Calculated properties

Ga4In3SbAs6 (No. 8) | PET-OMat-S (machine-learned potential) | mean atomic volume 27.1 Å³/atom
Ga3GdO6 (No. 12) | MS1 | mean atomic volume 12.6 Å³/atom
CuSrAs2 (No. 139) | DFT (r2SCAN) | real part ε1 of the complex permittivity for 633 nm light -3.3 | imaginary part of the dielectric constant at a wavelength of 633 nm 2.1
ScFe4P2 (P42/mnm), Fe migration by the vacancy mechanism, path: the easiest | r²SCAN on a learned potential's paths | migration barrier 0.94 eV